According to PET-OMat-S (machine-learned potential), PdCu2Sn2 (P-6m2) has a conventional cell volume of 92.80 Å³ and a number of formula units Z of 1.
According to r2SCAN, Ca2GaTaO6 (P21/c) has a cell volume (20 atoms) of 229.4 Å³.
According to PET-OMAD-S (machine-learned potential), SnPbGe2 (tin lead germanide) (P3m1, No. 156) has a cell volume (Z = 1) of 120.4 Å³.
At the r²SCAN+rVV10 level, Hf(HPO3)2 (P21/c) shows a cell volume (22 atoms) of 274.6 Å³.
According to PET-OMat-S (machine-learned potential), CdCrIO6 (P312, No. 149) has a volume of the conventional unit cell of 114.5 Å³ and a number of atoms in the cell of 9.
According to r²SCAN+rVV10, the K-Li-Bi compound K3Li5Bi2 (P-3m1, No. 164) has a volume of the unit cell of 341.7 Å³ and a number of formula units Z of 1.
According to PBE, GaAl7N8 (gallium aluminum nitride) (Pm, No. 6) has a unit cell volume (16 atoms) of 172.3 Å³.
According to PBE+U, Ag4VMn3O8 (silver vanadium manganese oxide) (P2/m, No. 10) has a unit-cell volume of 209.3 Å³, a number of formula units Z of 1 and a volume per atom of 13.08 Å³.